hybrid DFT (HSE06) run on K12SiTe3F10 [Cmmm, no. 65] finished: net magnetic moment per formula unit = 0.00 μB